First-principles data

Within r2SCAN, Ba2WPN5 (space group P-1) is found to have a unit cell volume of 336.8 Å³, a number of atoms in the cell of 18 and a volume per atom of 18.71 Å³.
Within r2SCAN, F11KPb5 (space group Amm2) is found to have a unit cell volume of 587.2 Å³ and a number of formula units Z of 2.
Within PBEsol, Heusler MnCo2Si (space group Fm-3m) is found to have a unit cell volume of 171.9 Å³ and a number of formula units Z of 4.
HfS5SeTa2 (space group P3m1) was studied in rVV10, where its unit cell volume equals 191.6 Å³, its number of atoms in the cell equals 9 and its volume per atom equals 21.29 Å³.